Calculated properties

Dy5(BO3)2F9 (space group C2/c)
functional: r²SCAN
B–O nearest-neighbor distance: 1.37 Å
Dy–F nearest-neighbor distance: 2.21 Å

SiH2ClF (space group Cmc21)
functional: r2SCAN+rVV10
Si–H nearest-neighbor distance: 1.47 Å
Si–F nearest-neighbor distance: 1.60 Å
Si–Cl nearest-neighbor distance: 2.04 Å

C12H22N4O10 (space group #2)
functional: r2SCAN+rVV10
H–O nearest-neighbor distance: 0.98 Å
H–N nearest-neighbor distance: 1.04 Å
C–H nearest-neighbor distance: 1.08 Å
C–O nearest-neighbor distance: 1.25 Å

Sc6SnSe4 (space group #63)
functional: r²SCAN
Sc–Se nearest-neighbor distance: 2.61 Å
Sc–Sn nearest-neighbor distance: 2.92 Å

Sc3GeN2 (space group #194)
functional: r²SCAN
Sc–N nearest-neighbor distance: 2.19 Å
Sc–Ge nearest-neighbor distance: 2.87 Å

K3Nd2TmSe6 (space group C2/m)
functional: r2SCAN+rVV10
Tm–Se nearest-neighbor distance: 2.85 Å
Nd–Se nearest-neighbor distance: 2.96 Å
K–Se nearest-neighbor distance: 3.26 Å

SnGe2Br6 (space group P-3m1)
functional: r2SCAN+rVV10
Ge–Br nearest-neighbor distance: 2.83 Å
Sn–Br nearest-neighbor distance: 2.97 Å

Mg8RuGa2 (space group #12)
functional: r²SCAN
Mg–Ru nearest-neighbor distance: 2.69 Å
Mg–Ga nearest-neighbor distance: 2.79 Å

RbLi2CeI6 (space group #146)
functional: r2SCAN+U
Li–I nearest-neighbor distance: 2.96 Å
Ce–I nearest-neighbor distance: 3.16 Å
Rb–I nearest-neighbor distance: 3.53 Å

pyrite-type NiP2
functional: r²SCAN
closest P–P contact distance: 2.18 Å
Ni–P nearest-neighbor distance: 2.27 Å

LaGa6Al (space group #123)
functional: r²SCAN
closest Ga–Ga contact distance: 2.44 Å
Ga–Al nearest-neighbor distance: 2.67 Å
La–Ga nearest-neighbor distance: 3.33 Å

CsPbBeCl5 (space group #15)
functional: r2SCAN+rVV10
Be–Cl nearest-neighbor distance: 2.04 Å
Pb–Cl nearest-neighbor distance: 2.74 Å
Cs–Cl nearest-neighbor distance: 3.24 Å

KMnInBr4 (space group #11)
functional: r2SCAN+U+rVV10
Mn–Br nearest-neighbor distance: 2.49 Å
In–Br nearest-neighbor distance: 3.25 Å
K–Br nearest-neighbor distance: 3.27 Å

MgRhPdGe (space group F-43m)
functional: r²SCAN
Mg–Rh nearest-neighbor distance: 2.66 Å
Pd–Ge nearest-neighbor distance: 2.66 Å
Rh–Ge nearest-neighbor distance: 2.66 Å

Rb2Na2PaSe4 (space group #12)
functional: r2SCAN+rVV10
Na–Se nearest-neighbor distance: 2.75 Å
Pa–Se nearest-neighbor distance: 2.89 Å
Rb–Se nearest-neighbor distance: 3.44 Å

Pd2Ag2Bi (space group #12)
functional: r²SCAN
closest Ag–Ag contact distance: 2.76 Å
Pd–Ag nearest-neighbor distance: 2.84 Å
Pd–Bi nearest-neighbor distance: 2.86 Å

K2PuHfO6 (space group Fm-3m)
functional: r²SCAN
Pu–O nearest-neighbor distance: 2.07 Å
Hf–O nearest-neighbor distance: 2.08 Å
K–O nearest-neighbor distance: 2.93 Å

HfAs2O7 (space group #15)
functional: r²SCAN
As–O nearest-neighbor distance: 1.66 Å
Hf–O nearest-neighbor distance: 2.05 Å

RbNaAg2Se2 (space group #164)
functional: r2SCAN+rVV10
Ag–Se nearest-neighbor distance: 2.63 Å
Na–Ag nearest-neighbor distance: 3.05 Å
Rb–Se nearest-neighbor distance: 3.53 Å

Pu(SeO3)2 (space group P21/c)
functional: r2SCAN+U
Se–O nearest-neighbor distance: 1.68 Å
Pu–O nearest-neighbor distance: 2.24 Å

Li2Fe2Mo3O12 (space group #60)
functional: r2SCAN+U
Mo–O nearest-neighbor distance: 1.74 Å
Li–O nearest-neighbor distance: 1.94 Å
Fe–O nearest-neighbor distance: 2.02 Å

ThCoGa4 (space group #63)
functional: r²SCAN
Co–Ga nearest-neighbor distance: 2.31 Å
closest Ga–Ga contact distance: 2.54 Å
Th–Ga nearest-neighbor distance: 3.02 Å

C10H14Cl2N4OZn (space group #2)
functional: r2SCAN+rVV10
Zn–Cl nearest-neighbor distance: 2.21 Å

RaFe2OS2 (space group Pmmn)
functional: r²SCAN
Fe–O nearest-neighbor distance: 1.86 Å
Fe–S nearest-neighbor distance: 2.30 Å
Ra–O nearest-neighbor distance: 2.73 Å

ErCu2Ge2 (space group #139)
functional: r²SCAN
Cu–Ge nearest-neighbor distance: 2.41 Å
Er–Ge nearest-neighbor distance: 3.07 Å

Bi2S3 (space group C2/m)
functional: r2SCAN+rVV10
Bi–S nearest-neighbor distance: 2.66 Å

Al7Te10 (space group #155)
functional: r2SCAN+rVV10
Al–Te nearest-neighbor distance: 2.56 Å
closest Al–Al contact distance: 2.58 Å

Ti5V5Si6 (space group #38)
functional: r²SCAN
closest V–V contact distance: 2.45 Å
V–Si nearest-neighbor distance: 2.50 Å
Ti–Si nearest-neighbor distance: 2.53 Å

RhSe6Cl3 (space group R-3c)
functional: r2SCAN+rVV10
Rh–Se nearest-neighbor distance: 2.49 Å
Se–Cl nearest-neighbor distance: 2.64 Å

Cs2AgBiF6 (space group #225)
functional: r²SCAN
Bi–F nearest-neighbor distance: 2.26 Å
Ag–F nearest-neighbor distance: 2.42 Å
Cs–F nearest-neighbor distance: 3.31 Å

CaYRh2Zn (space group Imm2)
functional: r²SCAN
Rh–Zn nearest-neighbor distance: 2.55 Å
Ca–Rh nearest-neighbor distance: 2.90 Å
Y–Rh nearest-neighbor distance: 2.95 Å

La3Rh2Zn4 (space group #12)
functional: r²SCAN
closest Zn–Zn contact distance: 2.50 Å
Rh–Zn nearest-neighbor distance: 2.58 Å
La–Rh nearest-neighbor distance: 3.03 Å